r²SCAN gives Zn₅S₃Se₂ (Immm) a unit cell volume (20 atoms) of 344.9 Å³. PET-MAD-S 1.6 (machine-learned potential) predicts that MoPAs (C2/m) has a volume of the conventional unit cell (12 atoms) of 191.8 Å³. GGA-PBE gives Pb₃Se₂Te (Immm) a cell volume V (12 atoms) of 382.2 Å³ and a volume per atom of 31.85 Å³. r²SCAN gives BaAl4 (I4/mmm) a cell volume (10 atoms) of 236.3 Å³ and a volume per atom of 23.63 Å³. Stillinger-Weber (force field) gives ZnCd2Hg3S3Te3 (Cm) a volume of the unit cell of 678.9 Å³ and a number of formula units Z of 2. GGA-PBE gives Zr₂Ti₃N₅ (R3̄m) a unit cell volume (hexagonal axes, 30 atoms) of 318.8 Å³. PBE+U predicts that Sr₂ScNiO₅ (Ima2) has a cell volume V of 519.8 Å³, a number of atoms in the cell of 36 and a volume per atom of 14.44 Å³. GGA-PBE gives BaCu (P63/mmc) a unit cell volume (Z = 4) of 288.3 Å³. PET-MAD-S 1.6 (machine-learned potential) predicts that RbAuTe (P6₃/mmc) has a unit cell volume (Z = 2) of 202.7 Å³ and a volume per atom of 33.79 Å³. r2SCAN+rVV10 gives LuBiAsCl3 (P-3) a cell volume V of 1097 Å³, a number of atoms in the cell of 36 and a volume per atom of 30.46 Å³. PET-OMat-S (machine-learned potential) gives Lu₂O₃ (lutetium oxide) (P3̄m1) a volume of the unit cell of 63.32 Å³ and a number of atoms in the cell of 5. r2SCAN+rVV10 predicts that Cu₂CTe₃ (C2/m) has a unit cell volume (72 atoms) of 1665 Å³. MACE-MPA-0+D3(BJ) (machine-learned potential) predicts that AgNbS3 (R3c) has a unit cell volume (hexagonal axes) of 592.3 Å³ and a number of formula units Z of 6. GGA-PBEsol predicts that Hf₃ZnAl₂ (P4/mmm) has a cell volume of 107.6 Å³ and a number of atoms in the cell of 6. GGA-PBEsol gives Ag₂V₃S₆Te (P6̄2m) a unit cell volume of 203.3 Å³ and a number of atoms in the cell of 12. r²SCAN gives C40 titanium disilicide a unit cell volume of 125.8 Å³ and a number of formula units Z of 3.